a learned potential, on slabs that it relaxed and DFT didn't predicts that Li$_5$Al$_3$Se$_6$I$_2$ [I$\bar{4}$3m, No. 217] has a weighted surface energy ⟨γ⟩ from the Wulff construction (slabs optimised with an ML potential, not with DFT) of 0.59 J m-2, a Wulff area fraction of the main facet family from slabs relaxed with a machine-learning potential but not with DFT of 43 %, a Wulff shape flatness (MLIP-relaxed slabs, no DFT relaxation) of 1, an elongation of the Wulff construction from slabs optimized with a machine learning interatomic potential but not with DFT of 1 and an ECS sphericity from MLFF-relaxed slabs without DFT relaxation of 0.97.